Computed values

| Compound | Symmetry | Method | Result |
|---|---|---|---|
| PoSe3 | P-3m1 | HSE06 with spin-orbit coupling | energy gap E_g from HSE06 with spin-orbit interaction 0.08 eV; signed inversion gap at the HSE06 level (positive if normal, negative if inverted) -0.17 eV; HSE06 topological band gap 0.08 eV |
| SrPo3 | C2/m | HSE06 with spin-orbit coupling | energy gap E_g from HSE06 with spin-orbit interaction 0.00 eV; signed inversion gap at the HSE06 level (positive if normal, negative if inverted) -1.09 eV; HSE06 topological band gap 0.00 eV |
| Zn4Sn5Bi6Te | F-43m, #216 | HSE06 with spin-orbit coupling | energy gap E_g from HSE06 with spin-orbit interaction 0.00 eV; signed inversion gap at the HSE06 level (positive if normal, negative if inverted) -0.33 eV |